Calculated properties

[r2SCAN+rVV10] P63/mmc Ti2GaN(10-10) on P63/mmc InGaO3(0001): shortest interatomic distance across the interface = 1.86 Å, interface dipole = -0.19 eV
[r2SCAN+rVV10] P63/mmc Ti(0001) on I41md TaAs(001): shortest interatomic distance across the interface = 2.63 Å
[r2SCAN+rVV10] Pm-3m VIr3(110) on Imma Ca3GeO(001): shortest interatomic distance across the interface = 2.64 Å, interface dipole = 2.67 eV
[r2SCAN+rVV10] I-42d CdSnAs2(100) on F-43m GaSb(100), fit 2: shortest interatomic distance across the interface = 2.44 Å
[r2SCAN+rVV10] Cmcm HfGe2(010) on C2/c BiVO4(010): shortest interatomic distance across the interface = 2.03 Å
[r2SCAN+rVV10] P63/mmc Mg(0001) on Pnnm RuAs2(001): shortest interatomic distance across the interface = 2.60 Å, interface dipole = -1.06 eV
[r2SCAN+rVV10] P-6m2 NbN(10-11) on I41/amd TaBO4(100): shortest interatomic distance across the interface = 2.05 Å, interface dipole = -1.26 eV
[r2SCAN+rVV10] P-6m2 MoC(10-10) on F-43m InP(110): shortest interatomic distance across the interface = 1.82 Å, interface dipole = 1.12 eV
[r2SCAN+rVV10] P63/mmc Be(0001) on Fm-3m MgO(100): shortest interatomic distance across the interface = 1.57 Å, interface dipole = 1.48 eV
[r2SCAN+rVV10] Fd-3m ScNi2(100) on I4/mmm Ba2ZrS4(001): shortest interatomic distance across the interface = 2.20 Å, interface dipole = 1.57 eV
[r2SCAN+rVV10] R-3c LaCuO3(01-12) on P63/mmc MoSe2(0001): shortest interatomic distance across the interface = 1.71 Å, interface dipole = 1.90 eV
[r2SCAN+rVV10] Fm-3m Pt(111) on Fd-3m LaNi2(111): shortest interatomic distance across the interface = 2.48 Å, work function difference (Pt minus LaNi2) = 2.37 eV
[r2SCAN+rVV10] P63/mmc La(0001) on R-3m Bi2Te3(0001): shortest interatomic distance across the interface = 3.04 Å
[r2SCAN+rVV10] Pmmn RuB2(001) on P21/c ZrO2(110): shortest interatomic distance across the interface = 2.05 Å, interface dipole = -0.13 eV
[r2SCAN+rVV10] P63/mmc Ti(10-11) on P-3m1 MgO2H2(0001): shortest interatomic distance across the interface = 2.10 Å, interface dipole = 3.85 eV
[r2SCAN+rVV10] Fm-3m TaN(100) on Fd-3m C(111): shortest interatomic distance across the interface = 1.49 Å
[r2SCAN+rVV10] Pm-3n V3Sb(100) on C2/c SrSiO3(100): shortest interatomic distance across the interface = 1.90 Å, interface dipole = 1.35 eV
[r2SCAN+rVV10] Fm-3m ErAs(100) on F-43m AlAs(100): shortest interatomic distance across the interface = 2.78 Å, interface dipole = -1.28 eV
[r2SCAN+rVV10] I4/mmm In(101) on P31c Ge3N4(10-10): shortest interatomic distance across the interface = 2.08 Å, interface dipole = -0.94 eV
[r2SCAN+rVV10] Fm-3m TiC(100) on C2/m ZnV2O6(201): shortest interatomic distance across the interface = 1.98 Å, interface dipole = -1.53 eV
[r2SCAN+rVV10] R-3c NdAlO3(01-12) on C2/c BiVO4(010): shortest interatomic distance across the interface = 2.08 Å
[r2SCAN+rVV10] Cmce Ga(111) on P21/c As2Se3(010): shortest interatomic distance across the interface = 2.51 Å, interface dipole = -0.63 eV
[r2SCAN+rVV10] R-3m Sr2NBr(10-14) on P3221 SiO2(10-10): shortest interatomic distance across the interface = 1.57 Å
[r2SCAN+rVV10] Fm-3m NaCl(100) on P4/nmm AgLaOS(001), fit 2: shortest interatomic distance across the interface = 2.62 Å